Calculated properties

Formula & Space group & Case & Theory & Static dielectric constant κ \\
\hline
H4PbNCl3 & R3 & +2.25% shear strain between [1-100] and [0001] & GGA-PBEsol & 15.6 \\
AlGaCu$_2$O$_4$ & #187 & - & r2SCAN+D4 & 9.4 \\